First-principles data

Calculations on MnCo₅Al₄ in No. 123 with DFT-r2SCAN (remark: metallic, and in good metals electrons carry most of the heat) yield a carrier thermal conductivity LσT at 300 K calculated with PBEsol of 61 W/(m K), a bulk modulus divided by modulus of rigidity of 1.47, a longitudinal sound velocity vL of 7.24 km/s, a shear sound velocity of 4.32 km/s, a Debye velocity of 4.78 km/s, a Debye temperature of 632 K and a lower limit of lattice thermal conductivity of 1.7 W/(m K).
Calculations on Sc₂CuAu₂ZnAl₂ in No. 115 with DFT-r2SCAN (remark: metallic, and in good metals electrons carry most of the heat) yield a carrier thermal conductivity LσT at 300 K calculated with PBEsol of 36 W/(m K), a bulk modulus divided by modulus of rigidity of 3.22, a longitudinal sound velocity vL of 4.49 km/s, a shear sound velocity of 2.10 km/s, a Debye velocity of 2.37 km/s, a Debye temperature of 277 K and a lower limit of lattice thermal conductivity of 0.75 W/(m K).
With DFT-r2SCAN, we obtain for YNiGe₂ in No. 63 (remark: metallic, and in good metals electrons carry most of the heat) a κe (Wiedemann–Franz, 300 K) of 28 W/(m K), a bulk modulus divided by modulus of rigidity of 2.46, a longitudinal sound velocity vL of 4.95 km/s, a shear sound velocity of 2.54 km/s, a Debye velocity of 2.85 km/s, a Debye temperature of 326 K and a lower limit of lattice thermal conductivity of 0.83 W/(m K).
Calculations on spinel CuRh2S4 in Fd-3m with DFT-r2SCAN (remark: metallic, and in good metals electrons carry most of the heat) yield a κe (Wiedemann–Franz, 300 K) of 3.5 W/(m K), a bulk modulus divided by modulus of rigidity of 3.31, a longitudinal sound velocity vL of 5.49 km/s, a shear sound velocity of 2.54 km/s, a Debye velocity of 2.87 km/s, a Debye temperature of 333 K and a lower limit of lattice thermal conductivity of 0.90 W/(m K).
Calculations on TiAl3 in I4/mmm (at 300 K) with DFT-r2SCAN (remark: metallic, and in good metals electrons carry most of the heat; the lattice part leaves out scattering by electrons, so may be too high) yield a κe (Wiedemann–Franz, 300 K) of 53 W/(m K), a phonon thermal conductivity of 27 W/(m K), a lattice thermal conductivity κ_pure of isotopically pure material of 29 W/(m K), a phonon thermal conductivity for a grain size of 100 nm of 19 W/(m K), a phonon thermal diffusivity Dph of 12 mm²/s, a constant-volume heat capacity of 2.31 MJ/(m³ K) and a specific-heat-weighted anharmonic phonon linewidth in percent of frequency of 0.40.
Calculations on V₅W₃ in No. 65 with DFT-r2SCAN (remark: metallic, and in good metals electrons carry most of the heat) yield a κe (Wiedemann–Franz, 300 K) of 47 W/(m K), a bulk modulus divided by modulus of rigidity of 3.58, a longitudinal sound velocity vL of 5.28 km/s, a shear sound velocity of 2.38 km/s, a Debye velocity of 2.69 km/s, a Debye temperature of 330 K and a lower limit of lattice thermal conductivity of 0.95 W/(m K).
Calculations on LiPd in No. 187 with DFT-r2SCAN (remark: metallic, and in good metals electrons carry most of the heat) yield a carrier thermal conductivity LσT at 300 K calculated with PBEsol of 200 W/(m K), a bulk modulus divided by modulus of rigidity of 2.47, a longitudinal sound velocity vL of 4.44 km/s, a shear sound velocity of 2.28 km/s, a Debye velocity of 2.55 km/s, a Debye temperature of 317 K and a lower limit of lattice thermal conductivity of 0.87 W/(m K).
Calculations on Ti₄SnSiC₂ in No. 187 with DFT-r2SCAN (remark: metallic, and in good metals electrons carry most of the heat) yield a κe (Wiedemann–Franz, 300 K) of 35 W/(m K), a bulk modulus divided by modulus of rigidity of 1.41, a longitudinal sound velocity vL of 7.55 km/s, a shear sound velocity of 4.55 km/s, a Debye velocity of 5.04 km/s, a Debye temperature of 624 K and a lower limit of lattice thermal conductivity of 1.6 W/(m K).
With r2SCAN+rVV10, we obtain for ScBi in No. 194 (remark: metallic, and in good metals electrons carry most of the heat) a Wiedemann–Franz estimate of the electron thermal conductivity in r2SCAN at 300 K of 31 W/(m K), a bulk modulus divided by modulus of rigidity of 1.66, a longitudinal sound velocity vL of 3.91 km/s, a shear sound velocity of 2.26 km/s, a Debye velocity of 2.51 km/s, a Debye temperature of 248 K and a lower limit of lattice thermal conductivity of 0.52 W/(m K).
With DFT-r2SCAN, we obtain for YZnSn₂ in No. 129 (remark: metallic, and in good metals electrons carry most of the heat) a PBEsol+SOC carrier thermal conductivity LσT at 300 K of 23 W/(m K), a bulk modulus divided by modulus of rigidity of 1.93, a longitudinal sound velocity vL of 4.02 km/s, a shear sound velocity of 2.22 km/s, a Debye velocity of 2.48 km/s, a Debye temperature of 258 K and a lower limit of lattice thermal conductivity of 0.58 W/(m K).
Calculations on BaAgSi₃ in No. 107 with DFT-r2SCAN (remark: metallic, and in good metals electrons carry most of the heat) yield a κe (Wiedemann–Franz, 300 K) of 34 W/(m K), a bulk modulus divided by modulus of rigidity of 1.62, a longitudinal sound velocity vL of 4.98 km/s, a shear sound velocity of 2.90 km/s, a Debye velocity of 3.22 km/s, a Debye temperature of 347 K and a lower limit of lattice thermal conductivity of 0.79 W/(m K).
With DFT-r2SCAN, we obtain for Sc6As5S in C2/m (remark: metallic, and in good metals electrons carry most of the heat) a κe (Wiedemann–Franz, 300 K) of 45 W/(m K), a bulk modulus divided by modulus of rigidity of 1.44, a longitudinal sound velocity vL of 6.22 km/s, a shear sound velocity of 3.74 km/s, a Debye velocity of 4.13 km/s, a Debye temperature of 453 K and a lower limit of lattice thermal conductivity of 1.0 W/(m K).
With DFT-r2SCAN, we obtain for ScRu₄Sn₃ in No. 139 (remark: metallic, and in good metals electrons carry most of the heat) a κe (Wiedemann–Franz, 300 K) of 140 W/(m K), a bulk modulus divided by modulus of rigidity of 1.87, a longitudinal sound velocity vL of 5.67 km/s, a shear sound velocity of 3.17 km/s, a Debye velocity of 3.53 km/s, a Debye temperature of 415 K and a lower limit of lattice thermal conductivity of 1.0 W/(m K).
Calculations on Nb3Te in Pm-3n with DFT-r2SCAN (remark: metallic, and in good metals electrons carry most of the heat) yield a κe (Wiedemann–Franz, 300 K) of 22 W/(m K), a bulk modulus divided by modulus of rigidity of 1.91, a longitudinal sound velocity vL of 5.70 km/s, a shear sound velocity of 3.16 km/s, a Debye velocity of 3.52 km/s, a Debye temperature of 398 K and a lower limit of lattice thermal conductivity of 0.96 W/(m K).
Calculations on TiGeSb in No. 129 with DFT-r2SCAN (remark: metallic, and in good metals electrons carry most of the heat) yield a κe (Wiedemann–Franz, 300 K) of 29 W/(m K), a bulk modulus divided by modulus of rigidity of 1.26, a longitudinal sound velocity vL of 5.57 km/s, a shear sound velocity of 3.46 km/s, a Debye velocity of 3.81 km/s, a Debye temperature of 427 K and a lower limit of lattice thermal conductivity of 0.98 W/(m K).
Calculations on Nb₃B₃C in No. 63 with DFT-r2SCAN (remark: metallic, and in good metals electrons carry most of the heat) yield a κe (Wiedemann–Franz, 300 K) of 25 W/(m K), a bulk modulus divided by modulus of rigidity of 1.42, a longitudinal sound velocity vL of 8.72 km/s, a shear sound velocity of 5.26 km/s, a Debye velocity of 5.81 km/s, a Debye temperature of 791 K and a lower limit of lattice thermal conductivity of 2.2 W/(m K).
With DFT-r2SCAN, we obtain for CaRh₂GeP in No. 107 (remark: metallic, and in good metals electrons carry most of the heat) a carrier thermal conductivity LσT at 300 K calculated with PBEsol of 29 W/(m K), a bulk modulus divided by modulus of rigidity of 1.83, a longitudinal sound velocity vL of 5.54 km/s, a shear sound velocity of 3.11 km/s, a Debye velocity of 3.46 km/s, a Debye temperature of 403 K and a lower limit of lattice thermal conductivity of 1.0 W/(m K).
With DFT-r2SCAN, we obtain for Zr₂Ru₃In in No. 123 (remark: metallic, and in good metals electrons carry most of the heat) a κe (Wiedemann–Franz, 300 K) of 80 W/(m K), a bulk modulus divided by modulus of rigidity of 2.14, a longitudinal sound velocity vL of 5.59 km/s, a shear sound velocity of 3.00 km/s, a Debye velocity of 3.35 km/s, a Debye temperature of 388 K and a lower limit of lattice thermal conductivity of 0.98 W/(m K).
With DFT-r2SCAN, we obtain for Zr₂In in No. 194 (remark: metallic, and in good metals electrons carry most of the heat) a κe (Wiedemann–Franz, 300 K) of 12 W/(m K), a bulk modulus divided by modulus of rigidity of 2.07, a longitudinal sound velocity vL of 4.83 km/s, a shear sound velocity of 2.62 km/s, a Debye velocity of 2.92 km/s, a Debye temperature of 309 K and a lower limit of lattice thermal conductivity of 0.71 W/(m K).
With DFT-r2SCAN, we obtain for BaCuIn₂Ge in No. 107 (remark: metallic, and in good metals electrons carry most of the heat) a κe (Wiedemann–Franz, 300 K) of 35 W/(m K), a bulk modulus divided by modulus of rigidity of 1.65, a longitudinal sound velocity vL of 3.81 km/s, a shear sound velocity of 2.21 km/s, a Debye velocity of 2.45 km/s, a Debye temperature of 251 K and a lower limit of lattice thermal conductivity of 0.54 W/(m K).
With DFT-r2SCAN, we obtain for LaPtGa₆ in No. 123 (remark: metallic, and in good metals electrons carry most of the heat) a κe (Wiedemann–Franz, 300 K) of 33 W/(m K), a bulk modulus divided by modulus of rigidity of 2.66, a longitudinal sound velocity vL of 4.14 km/s, a shear sound velocity of 2.07 km/s, a Debye velocity of 2.33 km/s, a Debye temperature of 260 K and a lower limit of lattice thermal conductivity of 0.65 W/(m K).
With DFT-r2SCAN, we obtain for RhPtZnIn in Pmmm (remark: metallic, and in good metals electrons carry most of the heat) a κe (Wiedemann–Franz, 300 K) of 100 W/(m K), a bulk modulus divided by modulus of rigidity of 2.63, a longitudinal sound velocity vL of 4.59 km/s, a shear sound velocity of 2.30 km/s, a Debye velocity of 2.58 km/s, a Debye temperature of 309 K and a lower limit of lattice thermal conductivity of 0.83 W/(m K).
With DFT-r2SCAN, we obtain for CaY₄ in No. 87 (remark: metallic, and in good metals electrons carry most of the heat) a carrier thermal conductivity LσT at 300 K calculated with PBEsol of 12 W/(m K), a bulk modulus divided by modulus of rigidity of 1.75, a longitudinal sound velocity vL of 3.97 km/s, a shear sound velocity of 2.26 km/s, a Debye velocity of 2.51 km/s, a Debye temperature of 228 K and a lower limit of lattice thermal conductivity of 0.44 W/(m K).
With DFT-r2SCAN, we obtain for LaCuGa2Al in I-4m2 (remark: metallic, and in good metals electrons carry most of the heat) a κe (Wiedemann–Franz, 300 K) of 38 W/(m K), a bulk modulus divided by modulus of rigidity of 1.60, a longitudinal sound velocity vL of 5.02 km/s, a shear sound velocity of 2.93 km/s, a Debye velocity of 3.25 km/s, a Debye temperature of 361 K and a lower limit of lattice thermal conductivity of 0.84 W/(m K).